Calculated properties

With r2SCAN+rVV10, we obtain for C18H12MnNO7 (P-1, #2) an atomic volume of 10.7 Å³/atom.
Calculations on TiPd7Cu4 (P-3m1, #164) with DFT-r2SCAN yield a d_NN(Cu–Cu) of 2.48 Å, a d_NN(Ti–Pd) of 2.49 Å and a d_NN(Pd–Cu) of 2.55 Å.